- Ge2 Nb3 Ti3 in R32: DFT (r2SCAN) mean Ti Bader volume 11.6 Å³, mean Nb Bader volume 18.3 Å³, mean Ge Bader volume 21.2 Å³
- Ba1 Rh2 Zn1 in R-3m: hybrid DFT (HSE06) (remark: without LO-TO splitting) maximum zone-center phonon frequency (no LO-TO splitting) 219 cm⁻¹
- BaZrNb2O8 in P-3m1, (10-10) surface, 5.1 Å film: hybrid DFT (HSE06) calculated band gap Eg 2.56 eV
- Ba1 Ni1 Np1 Se3 in Cmcm: r²SCAN+rVV10 Ni–Se nearest-neighbor distance 2.42 Å, Np–Se nearest-neighbor distance 2.81 Å, Ba–Se nearest-neighbor distance 3.23 Å
- Co(0001)/PtS₂ monolayer: r²SCAN+rVV10 with HSE06 band edges (remark: this method failed a lab check: a barrier's change between two contacts, against spectra) φBn 1.201 eV, φBp 1.449 eV
- Co4 Nb1 Ti5 in P4/mmm: DFT (r2SCAN) net magnetic moment μ 0.33 μB per atom
- As6 In7 Sb1 in P1, neutral V_In (site 6 of 7), pure-element reservoirs, 28-atom supercell: DFT (r2SCAN) formation enthalpy 3.14 eV
- Al2 F3 Na3 O8 P2 in Cmc2₁: DFT (r2SCAN) hole effective mass along [001] 1.8 m₀, hole effective mass along the b axis 1.9 m₀
- Y3AgSiSe7 in P63: r²SCAN with spin–orbit coupling VB spin splitting 160 meV, spin splitting of the conduction band 0.00 meV
- Ag1 As1 O6 Se1 in P312: r²SCAN with spin–orbit coupling (remark: The undoped crystal's own electrons and holes change the coefficient by 10 μV/K or more up to 10¹⁸ per cm³ at 600 K and up to 10¹⁹ at 900 K, and the second set's often at heavier doping and lower temperature too. Those values, of which some even have their sign reversed, hang on the gap, and on giving electrons and holes the same relaxation time. r2SCAN usually makes a gap too narrow. HSE06 gives these bands a gap of 1.97 eV) conductivity-to-relaxation-time ratio (undoped, a direction, 600 K) 0.014 ×10¹⁸ per Ω m s, conductivity-to-relaxation-time ratio (undoped, a direction, 900 K) 0.24 ×10¹⁸ per Ω m s, relaxation-time-normalized electrical conductivity of the undoped crystal parallel to the c axis at 600 K 0.011 ×10¹⁸ per Ω m s, relaxation-time-normalized electrical conductivity of the undoped crystal parallel to the c axis at 900 K 0.19 ×10¹⁸ per Ω m s
- aluminate sodalite Sr₄Al₆O₁₂Se, electron transport: r²SCAN with spin–orbit coupling maximum PF/τ at 300 K 2.7 ×10¹⁰ W/(m K² s), maximum PF/τ at 600 K 7.4 ×10¹⁰ W/(m K² s), maximum PF/τ at 900 K 13 ×10¹⁰ W/(m K² s)
- a-Al₀.₅₁Si₀.₂₉B₀.₂O₁.₃₉N₀.₁₇: r²SCAN+rVV10 (remark: a learned potential made the glass) mass density 2.628 g/cm³, Young's modulus of elasticity 105.740 GPa, mean cation coordination number 3.962, bond length (mean) 1.694 Å, energy of formation ΔEf -2.734 eV atom⁻¹
- ordered SiS₀.₅Te₀.₅Se in Cm: r²SCAN+D3(BJ) softest optical mode frequency at q = 0 (negative if unstable) 50.60 cm⁻¹
- Cu1 Pd1 Se4 in C2/m: DFT (r2SCAN) unscreened Drude plasma frequency ħω_p 4.70 eV, lowest principal unscreened plasma frequency 3.22 eV, energy of the lowest plasmon mode 20.10 eV, plasmonic quality factor −ε1/ε2 at 633 nm 0.75, solar-weighted absorptance of an optically thick sample 29 %, luminous transmittance of a 10 nm thick film 23 %
- Ag3 As2 Ca3 Sb1 in P-62m: DFT (PBEsol) Voigt–Reuss–Hill shear modulus 39.42 GPa, VRH Young's modulus 98.92 GPa, C11 113.4 GPa, C12 35.56 GPa, C13 47.00 GPa, C33 121.1 GPa
- Ca2CrN2 in C2/m: DFT (r2SCAN) ħω_p 1.15 eV, root-mean-square Fermi velocity 2.27 ×10⁵ m/s, ρλ 93.1 ×10⁻¹⁶ Ω m², minimum plasma frequency 0.68 eV, maximum plasma frequency 1.65 eV, product of resistivity and electron mean free path along the most favourable axis 55.4 ×10⁻¹⁶ Ω m²
- Ag1 Al1 Cd2 Te4 in I-42m: DFT (PBEsol) E_form -0.34 eV atom⁻¹
- Sr5Ca3Mn3Ti5O24 in P1: r²SCAN+U fully spin-polarised energy range at the top of the valence band 0.03 eV, conduction band edge splitting ΔEc between spin channels 0.01 eV
- Ca2 Mg1 N2 in P2₁/c: DFT (r2SCAN) high-frequency dielectric constant 5.45, ionic permittivity 7.67, refractive index 2.33, refractive index anisotropy (Δn) 0.137, normal-incidence reflectance below the band gap 0.160, αel 11.2 Å³ per formula unit
- Bi2 O5 Sr2 in P2₁/m, Sr_Bi, site multiplicity 2, Wyckoff letter e, coordinates 0.62 0.25 0.04: r²SCAN with HSE06 band edges (remark: further charges may be stable) emission bandwidth at 300 K for electron capture by a center of charge 0 0.52 eV
- V2GaC in P63/mmc: DFT (PBEsol) net magnetic moment μ 0.00 μB per atom
- Ga1 Mg1 Ru1 in Pmmm: LDA (VWN) density of states N(E) averaged over approximately EF ± 0.2 eV 0.581 states/eV per atom, Fermi velocity averaged over the Fermi surface 4.585 10⁵ m/s
- Al1 Cu1 Yb1 in P-62m: DFT (r2SCAN) elastic stiffness constant C11 116 GPa, elastic stiffness constant C12 41.0 GPa, elastic stiffness constant C13 60.0 GPa, elastic stiffness constant C33 110 GPa, elastic stiffness constant C44 55.4 GPa
- Ga1 O2 P1 S2 in P1, neutral Cuᵢ, pure-element reservoirs, 36-atom supercell: DFT (PBEsol) formation enthalpy 2.00 eV